Crystal, Symmetry, System, Functional, Remark, Result
Mn3MoTi2, -, "(110) thin film, ~8 Å thick, outermost Mn replaced by Co", r²SCAN, -, density of states within about 0.2 eV of the Fermi level 0.637 states/eV per atom
SnAg4Pt, C2/m, -, PBEsol, doubtful, density of states within about 0.2 eV of the Fermi level 0.303 states/eV per atom
(100) RhFeBaAs2 surface, I-4m2, 6.0 Å slab, r2SCAN+rVV10, -, density of states within about 0.2 eV of the Fermi level 0.398 states/eV per atom; spin polarisation near the Fermi level -7.81 %; largest spin moment on one atom 2.707 μB
VTa5C3, P3m1, -, r2SCAN+D3(BJ)-ATM, -, density of states within about 0.2 eV of the Fermi level 0.278 states/eV per atom
Pt3Si, C2/m, -, r2SCAN-L, -, density of states within about 0.2 eV of the Fermi level 0.208 states/eV per atom
ordered ZrS0.5SeTe0.5, P3m1, -, r2SCAN+rVV10, -, density of states within about 0.2 eV of the Fermi level 0.193 states/eV per atom
LaAs2O4I, P4/mmm, -, HSE06, -, density of states within about 0.2 eV of the Fermi level 0.035 states/eV per atom
Rh3Au, Cmmm, -, r2SCAN-L, -, density of states within about 0.2 eV of the Fermi level 1.744 states/eV per atom; mean Fermi velocity 3.010 10⁵ m/s
CdZnGe2Bi4, I-4, "-4.5% biaxial strain in the (001) plane, other dimensions held", rMS-RPBEl, -, density of states within about 0.2 eV of the Fermi level 0.104 states/eV per atom
NbZrSr2O6, Fm-3m, -, vdW-DF3-opt2, -, density of states within about 0.2 eV of the Fermi level 0.211 states/eV per atom
ordered Mo0.5W1.5Nb, P4/mmm, -, r²SCAN, -, density of states within about 0.2 eV of the Fermi level 0.403 states/eV per atom
(010) ordered W0.2Mo0.8Ge2 surface, Fmmm, 8.2 Å slab, LDA, -, density of states within about 0.2 eV of the Fermi level 0.716 states/eV per atom
AuTiSi2, P4/mmm, -, r2SCAN+SOC, -, density of states within about 0.2 eV of the Fermi level 0.500 states/eV per atom; mean Fermi velocity 4.323 10⁵ m/s
GaAl2P3, Immm, on the lattice of GaAl2As3, HSE06, -, density of states within about 0.2 eV of the Fermi level 0.421 states/eV per atom
(001) Zr2MgN3 surface, Pnma, 9.5 Å slab, HSE06, -, density of states within about 0.2 eV of the Fermi level 0.219 states/eV per atom
Bi2PbZn, I-42d, fixed ZnSnBi2 cell, r²SCAN, -, density of states within about 0.2 eV of the Fermi level 0.151 states/eV per atom